According to r2SCAN+rVV10, Mn1 Se4 Sn1 in #12 has a formation energy of -0.52 eV per atom.
According to r2SCAN+U, Ba3 Mg1 O9 Pu2 in #164 has a formation energy of -3.16 eV per atom.
According to r2SCAN+rVV10 with HSE06 band edges, a Cs vacancy in Cs1 Hg1 Li1 Te2 in #119 (in the growth that favours it most) has a formation energy with Fermi level in mid gap of 0.51 eV.
At the DFT-r2SCAN level, Pd7 Sc4 Si2 in #55 shows a nearest neighbours (Pd–Si) of 2.37 Å, a nearest neighbours (Sc–Pd) of 2.76 Å and a nearest neighbours (Sc–Si) of 2.83 Å.
According to r2SCAN+rVV10, orthorhombic YInO3 has a net magnetic moment of 0.00 μB per atom.
At the r2SCAN+rVV10 level, the hexagonal WC(10-10)/orthorhombic PdF4(010) interface shows a shortest distance across of 1.37 Å and an interface dipole of -4.81 eV.
At the DFT-r2SCAN level, Ba1 La1 Mn1 S4 in #63 shows a net magnetic moment of 0.57 μB per atom.
At the HSE06 + SOC level, the InAs1−xPx (x = 0.1875)/InAs heterojunction, (001) orientation, at the in-plane lattice constant of GaSb shows an electron barrier from the first layer into the second of -0.090 eV, a hole barrier from the first layer into the second of -0.041 eV, a theoretical first layer's gap of 0.393 eV and a theoretical second layer's gap of 0.263 eV.
According to LAK, ordered AlTeBr0.25Cl0.25I0.5 in #1 has a hole mass (harmonic mean over directions) of 0.686 m_e.
According to GW (G0W0@PBEsol), Au1 Cu1 in #221 (on the lattice of PdCu) has a density of states within about 0.2 eV of the Fermi level of 0.267 states/eV per atom and a mean Fermi velocity of 13.37 10⁵ m/s.
At the DFT-r2SCAN level, Fe11Co5 in Pm-3m shows a largest atomic moment of 2.91 μB, a magnetisation of 2.45 T, a size of the spin polarisation at Fermi level of 38 % and a lead of parallel spins over the best other order of 109 meV per magnetic atom.
According to DFT-HSE06, Ca2 Dy1 O6 U1 in #146 (remark: 4f levels left out) has a theoretical least direct gap of 4.05 eV.
At the r2SCAN with HSE06 band edges level, a Si vacancy in Cd3 O5 Si1 in #129 (remark: further charges may be stable) shows an emission width at 300 K (hole capture at charge +1) of 0.62 eV.
According to DFT-r2SCAN, Fr2Cd2O3 in C2/m has a distance to the next valence band of 0.00 eV.
At the DFT-r2SCAN level, a (10-12)-oriented Ac5 Si3 surface in #193 shows a surface energy of 0.74 J/m².
According to DFT-r2SCAN, Pd9ZnBi2 in P4/mmm has an interband ε2 (3 eV) of 13 and an interband ε2 (5 eV) of 6.1.